Hf-V-Bi compound Hf6VBi2 (space group #189) | r²SCAN | field gradient Vzz (V): 4.21 ×10²¹ V/m² | field gradient's asymmetry (V): 0.29 | quadrupole coupling size (V): 5.30 MHz | highest NQR line (V): 1.13 MHz | field gradient Vzz (Bi): 2.59 ×10²¹ V/m² | field gradient's asymmetry (Bi): 0.20
Ba-Ni-Ga compound BaNi4Ga2 (space group #136) | r²SCAN | field gradient Vzz (Ba): 13.4 ×10²¹ V/m² | field gradient's asymmetry (Ba): 0.33 | quadrupole coupling size (Ba): 76.4 MHz | highest NQR line (Ba): 38.9 MHz | field gradient Vzz (Ni): 0.45 ×10²¹ V/m² | field gradient's asymmetry (Ni): 0.87
SnAsSe3 (space group #186) | r2SCAN+rVV10 | field gradient Vzz (Sn): -0.48 ×10²¹ V/m² | field gradient's asymmetry (Sn): 0.00 | field gradient Vzz (As): -1.30 ×10²¹ V/m² | field gradient's asymmetry (As): 0.00 | quadrupole coupling size (As): 9.78 MHz | highest NQR line (As): 4.89 MHz
Ca2YSc (space group P4mm) | r²SCAN | field gradient Vzz (Y): 2.19 ×10²¹ V/m² | field gradient's asymmetry (Y): 0.00 | field gradient Vzz (Sc): 2.26 ×10²¹ V/m² | field gradient's asymmetry (Sc): 0.00 | quadrupole coupling size (Sc): 12.0 MHz | highest NQR line (Sc): 2.57 MHz
Rb3ScPa2Te6 (space group C2/m) | r2SCAN+rVV10 | field gradient Vzz (Sc): -0.35 ×10²¹ V/m² | field gradient's asymmetry (Sc): 0.94 | quadrupole coupling size (Sc): 1.88 MHz | highest NQR line (Sc): 0.365 MHz
potassium sodium neptunium oxide K2NaNpO4 (space group #10) | r2SCAN+U | field gradient Vzz (Na): -1.27 ×10²¹ V/m² | field gradient's asymmetry (Na): 0.60 | quadrupole coupling size (Na): 3.19 MHz | highest NQR line (Na): 1.69 MHz
BaMo2O4(PO4)2 (space group P21/c) | r²SCAN | field gradient Vzz (Ba): -7.84 ×10²¹ V/m² | field gradient's asymmetry (Ba): 0.83 | quadrupole coupling size (Ba): 44.8 MHz | highest NQR line (Ba): 24.8 MHz | field gradient Vzz (Mo): -9.86 ×10²¹ V/m² | field gradient's asymmetry (Mo): 0.78
barium palladium protactinium oxide Ba2PdPaO6 (space group #123) | r²SCAN | field gradient Vzz (Ba): 5.03 ×10²¹ V/m² | field gradient's asymmetry (Ba): 0.00 | quadrupole coupling size (Ba): 28.7 MHz | highest NQR line (Ba): 14.3 MHz